Simulation summary

Calculations on hexagonal Al₄Au₆Ca [P6̄m2] with r2SCAN yield a ΔHf of -0.50 eV/atom.

Calculations on tetragonal CoFeV₆ [I4/mmm] with r2SCAN yield a ΔHf of -0.09 eV/atom.